DFT results

Calculations on WTeSe/Mo0.25W0.75Se2 bilayer with r2SCAN+rVV10 with HSE06 band edges yield a conduction-band edge of WTeSe above that of Mo0.25W0.75Se2 of -0.293 eV.
Calculations on SiH on MoTeS with r2SCAN+rVV10 with HSE06 band edges yield a conduction-band edge of SiH above that of MoTeS of 2.11 eV.
With r2SCAN+rVV10 with HSE06 band edges, we obtain for BiOBr on In2Se3-tet a conduction-band edge of BiOBr above that of In2Se3-tet of -0.888 eV.
With r2SCAN+rVV10 with HSE06 band edges, we obtain for MoTeS on MoS2 a conduction-band edge of MoTeS above that of MoS2 of -0.570 eV.
With r2SCAN+rVV10 with HSE06 band edges, we obtain for MgCl2/Mo0.75W0.25Se2 bilayer a conduction-band edge of MgCl2 above that of Mo0.75W0.25Se2 of 1.98 eV.
With r2SCAN+rVV10 with HSE06 band edges, we obtain for WSeS/BiOBr bilayer a conduction-band edge of WSeS above that of BiOBr of 0.839 eV.
With r2SCAN+rVV10 with HSE06 band edges, we obtain for WSSe/SiH bilayer a conduction-band edge of WSSe above that of SiH of -0.671 eV.
With r2SCAN+rVV10 with HSE06 band edges, we obtain for MoO3 on PdS2 (remark: unreliable, as it has next to no gap) a conduction-band edge of MoO3 above that of PdS2 of -1.35 eV.